First-principles data

When Au$_{3}$Cu$_{3}$Pt$_{2}$ in Immm, No. 71 is calculated with r2SCAN, the mean atoms-in-molecules (AIM) basin volume for Pt is 16.6 Å³, the mean atoms-in-molecules (AIM) basin volume for Cu is 10.9 Å³ and the mean atoms-in-molecules (AIM) basin volume for Au is 17.5 Å³.
We ran r2SCAN on La8Mg2Al in C2/m and found that its mean atoms-in-molecules (AIM) basin volume for La is 33.7 Å³, its mean atoms-in-molecules (AIM) basin volume for Mg is 30.1 Å³ and its mean atoms-in-molecules (AIM) basin volume for Al is 40.0 Å³.
When RhCu2Au in P4/mmm is calculated with r2SCAN, the mean atoms-in-molecules (AIM) basin volume for Rh is 15.5 Å³, the mean atoms-in-molecules (AIM) basin volume for Cu is 10.9 Å³ and the mean atoms-in-molecules (AIM) basin volume for Au is 17.5 Å³.
We ran r2SCAN+rVV10 on CsNaTe$_{3}$Zr in Cmcm, No. 63 and found that its mean atoms-in-molecules (AIM) basin volume for Cs is 45.2 Å³, its mean atoms-in-molecules (AIM) basin volume for Na is 10.2 Å³, its mean atoms-in-molecules (AIM) basin volume for Zr is 16.7 Å³ and its mean atoms-in-molecules (AIM) basin volume for Te is 56.0 Å³.
When BLaMoO$_{6}$ in P2$_{1}$/c, No. 14 is calculated with r2SCAN, the mean atoms-in-molecules (AIM) basin volume for La is 17.7 Å³, the mean atoms-in-molecules (AIM) basin volume for Mo is 10.1 Å³, the mean atoms-in-molecules (AIM) basin volume for B is 1.4 Å³ and the mean atoms-in-molecules (AIM) basin volume for O is 14.4 Å³.
We ran r2SCAN on PScTeZr in R3m, No. 160 and found that its mean atoms-in-molecules (AIM) basin volume for Sc is 12.0 Å³, its mean atoms-in-molecules (AIM) basin volume for Zr is 14.7 Å³, its mean atoms-in-molecules (AIM) basin volume for P is 26.1 Å³ and its mean atoms-in-molecules (AIM) basin volume for Te is 34.0 Å³.
When Au$_{2}$IrZn$_{3}$Zr$_{3}$ in P-62m, No. 189 is calculated with r2SCAN, the mean atoms-in-molecules (AIM) basin volume for Zr is 14.2 Å³, the mean atoms-in-molecules (AIM) basin volume for Ir is 22.6 Å³, the mean atoms-in-molecules (AIM) basin volume for Au is 24.3 Å³ and the mean atoms-in-molecules (AIM) basin volume for Zn is 14.7 Å³.
When CuPd$_{6}$Rh in P4/mmm, No. 123 is calculated with r2SCAN, the mean atoms-in-molecules (AIM) basin volume for Rh is 14.7 Å³, the mean atoms-in-molecules (AIM) basin volume for Pd is 15.0 Å³ and the mean atoms-in-molecules (AIM) basin volume for Cu is 11.3 Å³.
We ran r2SCAN on B$_{2}$Dy$_{3}$Ni$_{13}$ in P6/mmm, No. 191 and found that its mean atoms-in-molecules (AIM) basin volume for Dy is 15.0 Å³, its mean atoms-in-molecules (AIM) basin volume for Ni is 12.6 Å³ and its mean atoms-in-molecules (AIM) basin volume for B is 7.6 Å³.
When serpentine Co$_{3}$H$_{4}$O$_{9}$Si$_{2}$ in P31m, No. 157 is calculated with r2SCAN+U+rVV10, the mean atoms-in-molecules (AIM) basin volume for Co is 8.9 Å³, the mean atoms-in-molecules (AIM) basin volume for H is 2.7 Å³, the mean atoms-in-molecules (AIM) basin volume for Si is 2.8 Å³ and the mean atoms-in-molecules (AIM) basin volume for O is 14.8 Å³.
We ran r2SCAN on Bi$_{2}$O$_{3}$ in Pbcn, No. 60 and found that its mean atoms-in-molecules (AIM) basin volume for Bi is 22.5 Å³ and its mean atoms-in-molecules (AIM) basin volume for O is 14.4 Å³.
We ran r2SCAN on S$_{2}$Sc$_{6}$SeTe$_{3}$ in C2/m, No. 12 and found that its mean atoms-in-molecules (AIM) basin volume for Sc is 11.8 Å³, its mean atoms-in-molecules (AIM) basin volume for Te is 36.3 Å³, its mean atoms-in-molecules (AIM) basin volume for Se is 29.4 Å³ and its mean atoms-in-molecules (AIM) basin volume for S is 26.2 Å³.
When GaIr$_{3}$Zn$_{2}$ in Cmmm, No. 65 is calculated with r2SCAN, the mean atoms-in-molecules (AIM) basin volume for Ir is 17.7 Å³, the mean atoms-in-molecules (AIM) basin volume for Zn is 9.5 Å³ and the mean atoms-in-molecules (AIM) basin volume for Ga is 9.6 Å³.
We ran r2SCAN on La3Cu2Zn3 in Cmcm and found that its mean atoms-in-molecules (AIM) basin volume for La is 24.9 Å³, its mean atoms-in-molecules (AIM) basin volume for Cu is 19.5 Å³ and its mean atoms-in-molecules (AIM) basin volume for Zn is 21.5 Å³.
We ran r2SCAN+rVV10 on CaFrP in P4/nmm, No. 129 and found that its mean atoms-in-molecules (AIM) basin volume for Fr is 44.5 Å³, its mean atoms-in-molecules (AIM) basin volume for Ca is 15.2 Å³ and its mean atoms-in-molecules (AIM) basin volume for P is 45.5 Å³.
We ran r2SCAN+rVV10 on AlSe$_{3}$Y in Cm, No. 8 and found that its mean atoms-in-molecules (AIM) basin volume for Y is 15.5 Å³, its mean atoms-in-molecules (AIM) basin volume for Al is 6.3 Å³ and its mean atoms-in-molecules (AIM) basin volume for Se is 36.2 Å³.
We ran r2SCAN+rVV10 on MoTe2 in Cmce and found that its mean atoms-in-molecules (AIM) basin volume for Mo is 16.1 Å³ and its mean atoms-in-molecules (AIM) basin volume for Te is 31.4 Å³.
When Mo$_{3}$NbV$_{8}$ in P3m1, No. 156 is calculated with r2SCAN, the mean atoms-in-molecules (AIM) basin volume for Nb is 15.9 Å³, the mean atoms-in-molecules (AIM) basin volume for V is 12.6 Å³ and the mean atoms-in-molecules (AIM) basin volume for Mo is 18.8 Å³.
We ran r2SCAN+rVV10 on CsAsSe3 in P21 and found that its mean atoms-in-molecules (AIM) basin volume for Cs is 38.8 Å³, its mean atoms-in-molecules (AIM) basin volume for As is 25.7 Å³ and its mean atoms-in-molecules (AIM) basin volume for Se is 33.9 Å³.
We ran r2SCAN on Bi$_{4}$O$_{11}$V$_{2}$ in P2$_{1}$/c, No. 14 and found that its mean atoms-in-molecules (AIM) basin volume for Bi is 18.5 Å³, its mean atoms-in-molecules (AIM) basin volume for V is 7.3 Å³ and its mean atoms-in-molecules (AIM) basin volume for O is 14.3 Å³.
We ran r2SCAN on CoLa$_{2}$RaS$_{5}$ in I4/mcm, No. 140 and found that its mean atoms-in-molecules (AIM) basin volume for Ra is 29.5 Å³, its mean atoms-in-molecules (AIM) basin volume for La is 20.4 Å³, its mean atoms-in-molecules (AIM) basin volume for Co is 12.7 Å³ and its mean atoms-in-molecules (AIM) basin volume for S is 27.6 Å³.
When SrCuH3 in Cmc21 is calculated with r2SCAN, the mean atoms-in-molecules (AIM) basin volume for Sr is 19.3 Å³, the mean atoms-in-molecules (AIM) basin volume for Cu is 15.9 Å³ and the mean atoms-in-molecules (AIM) basin volume for H is 8.8 Å³.
When SnTeY$_{2}$ in I4$_{1}$/amd, No. 141 is calculated with r2SCAN+rVV10, the mean atoms-in-molecules (AIM) basin volume for Y is 17.3 Å³, the mean atoms-in-molecules (AIM) basin volume for Sn is 43.0 Å³ and the mean atoms-in-molecules (AIM) basin volume for Te is 41.0 Å³.
When Ag$_{3}$Ga$_{2}$La in C2/m, No. 12 is calculated with r2SCAN, the mean atoms-in-molecules (AIM) basin volume for La is 24.0 Å³, the mean atoms-in-molecules (AIM) basin volume for Ag is 20.3 Å³ and the mean atoms-in-molecules (AIM) basin volume for Ga is 19.6 Å³.
We ran r2SCAN on SrYZn$_{10}$ in Pmmm, No. 47 and found that its mean atoms-in-molecules (AIM) basin volume for Sr is 18.6 Å³, its mean atoms-in-molecules (AIM) basin volume for Y is 16.8 Å³ and its mean atoms-in-molecules (AIM) basin volume for Zn is 17.3 Å³.
We ran r2SCAN on AuTi$_{2}$Zn$_{2}$ in P4/mbm, No. 127 and found that its mean atoms-in-molecules (AIM) basin volume for Ti is 11.4 Å³, its mean atoms-in-molecules (AIM) basin volume for Au is 24.2 Å³ and its mean atoms-in-molecules (AIM) basin volume for Zn is 15.9 Å³.
We ran r2SCAN on CsPb2GaF8 in P-1 and found that its mean atoms-in-molecules (AIM) basin volume for Cs is 33.0 Å³, its mean atoms-in-molecules (AIM) basin volume for Pb is 22.4 Å³, its mean atoms-in-molecules (AIM) basin volume for Ga is 6.5 Å³ and its mean atoms-in-molecules (AIM) basin volume for F is 14.9 Å³.
When strontianite (SrCO3) in Pnma is calculated with r2SCAN, the mean atoms-in-molecules (AIM) basin volume for Sr is 16.6 Å³, the mean atoms-in-molecules (AIM) basin volume for C is 2.9 Å³ and the mean atoms-in-molecules (AIM) basin volume for O is 15.0 Å³.
We ran r2SCAN+rVV10 on SbTe$_{4}$V in C2/m, No. 12 and found that its mean atoms-in-molecules (AIM) basin volume for V is 11.8 Å³, its mean atoms-in-molecules (AIM) basin volume for Sb is 22.9 Å³ and its mean atoms-in-molecules (AIM) basin volume for Te is 36.3 Å³.
When Mg2Pd2CuZn5 in P4/mbm is calculated with r2SCAN, the mean atoms-in-molecules (AIM) basin volume for Mg is 6.3 Å³, the mean atoms-in-molecules (AIM) basin volume for Pd is 22.4 Å³, the mean atoms-in-molecules (AIM) basin volume for Cu is 15.9 Å³ and the mean atoms-in-molecules (AIM) basin volume for Zn is 16.5 Å³.
When F$_{6}$NaRb$_{2}$Rh in Fm-3m, No. 225 is calculated with r2SCAN, the mean atoms-in-molecules (AIM) basin volume for Rb is 23.5 Å³, the mean atoms-in-molecules (AIM) basin volume for Na is 7.6 Å³, the mean atoms-in-molecules (AIM) basin volume for Rh is 11.6 Å³ and the mean atoms-in-molecules (AIM) basin volume for F is 14.2 Å³.
We ran r2SCAN+U on Ba$_{2}$CuO$_{6}$Tl$_{2}$ in Cmce, No. 64 and found that its mean atoms-in-molecules (AIM) basin volume for Tl is 19.3 Å³, its mean atoms-in-molecules (AIM) basin volume for Ba is 22.6 Å³, its mean atoms-in-molecules (AIM) basin volume for Cu is 9.9 Å³ and its mean atoms-in-molecules (AIM) basin volume for O is 14.0 Å³.